DFT results

[r²SCAN] SnTi3Y4O14 (R-3m): cell volume (hexagonal axes, 66 atoms) = 789.4 Å³, volume per atom = 11.96 Å³
[PBEsol+D3(BJ)] LaNaTe2 (R-3m): unit cell volume (hexagonal axes) = 376.3 Å³, number of atoms in the cell = 12